DFT results

With HSE06 hybrid DFT, we obtain for Fe5Mn3Ca2Sr6O24 in P2 a calculated E_g (one spin channel) of 1.85 eV.
Calculations on Zr3NiAl2N in Fd-3m with r2SCAN meta-GGA yield an average volume per atom of 15.5 Å³/atom.